crystal	space group	method	volume of the conventional unit cell [Å³]	number of atoms in the cell
Hf20Ag3ZnSn12	P-31m, no. 162	r2SCAN	750.6	36